Compound  Symmetry  Functional  Result
In2AsSb  C2/m  PET-OMAD-S (machine-learned potential)  unit cell volume 399.4 Å³; number of formula units Z 4; volume per atom 24.96 Å³
manganese nickel germanide (Mn3Ni9Ge4)  P4/mmm  DFT (PBE)  volume of the conventional unit cell (Z = 1) 190.7 Å³; volume per atom 11.92 Å³